Calculated properties

* Y3C2 (space group P-3m1): r²SCAN+rVV10 magnetic moment 0.00 μB per formula unit
* BaAl2 (space group P4/nmm): PBE magnetic moment 0.00 μB per formula unit
* K2Mg2Si2O7 (space group P-31m): r2SCAN magnetic moment 0.00 μB per formula unit
* Mn31WN32 (space group I4/mmm): r2SCAN magnetic moment 3.99 μB per formula unit
* LiBeBN2 (space group Pmm2): r2SCAN magnetic moment 0.00 μB per formula unit
* strontium hexafluorosilicate (space group R-3m): r2SCAN magnetic moment 0.00 μB per formula unit
* Rb4CoAuC4 (space group P-3m1): PBEsol magnetic moment 0.32 μB per formula unit
* LiFe3Hf2V2O12 (space group R3): r²SCAN+U magnetic moment 11.0 μB per formula unit
* 4H(b)-tantalum diselenide: r²SCAN+D4 (remark: the magnetic order is undecided) magnetic moment 0.00 μB per formula unit
* ZnPtTe2 (space group P4_2/mmc): r²SCAN+rVV10 magnetic moment 0.00 μB per formula unit
* AgCu2GaO4 (space group I-42m): r2SCAN (remark: another spin order may be lower) magnetic moment 2.0 μB per formula unit
* Na3Cr3USe8 (space group R-3m): r2SCAN magnetic moment 11.00 μB per formula unit
* BaZrTeO6 (space group P312): PBE0 magnetic moment 0.00 μB per formula unit
* RePd2 (space group P-3m1): r2SCAN magnetic moment 0.00 μB per formula unit
* tin(II) monofluorophosphate (space group Pnma): r²SCAN+rVV10 magnetic moment 0.00 μB per formula unit
* CaSiAs2 (space group I-42d): r2SCAN magnetic moment 0.00 μB per formula unit
* AlTa3O9 (space group Pmc2_1): r2SCAN magnetic moment 0.00 μB per formula unit
* tetragonal perovskite CsAgF3: PBE magnetic moment 0.00 μB per formula unit
* Ba6In5N (space group R-3c): r²SCAN+rVV10 (remark: the magnetic order is undecided) magnetic moment 1.08 μB per formula unit
* CeHBr (space group R-3m): r²SCAN+rVV10 magnetic moment 0.00 μB per formula unit
* YCoN2 (space group I-42d): r2SCAN magnetic moment 0.00 μB per formula unit
* KPbAs (space group P6_3/mmc): r2SCAN magnetic moment 0.00 μB per formula unit
* MgMnAlO4 (space group Imma): r2SCAN magnetic moment 0.00 μB per formula unit
* K2Ni2USe4 (space group P-1): r2SCAN magnetic moment 0.00 μB per formula unit
* Ga6AlAs7 (space group R3m): r2SCAN magnetic moment 0.00 μB per formula unit
* Zn2MnTa2O8 (space group C2/c): r²SCAN+U magnetic moment 0.00 μB per formula unit
* Hg3S2Cl2 (space group C222): r2SCAN magnetic moment 0.00 μB per formula unit
* TiVSe2 (space group P-3m1): r2SCAN magnetic moment 0.00 μB per formula unit
* VW4Ge3 (space group I4/mcm): r2SCAN magnetic moment 0.00 μB per formula unit
* BaFeTe3 (space group Cmce): r2SCAN magnetic moment 0.00 μB per formula unit
* Mg3Hg2Ga (space group Pmma): r2SCAN magnetic moment 0.00 μB per formula unit
* chromium dioxide (space group Pbcn): r2SCAN magnetic moment 2.00 μB per formula unit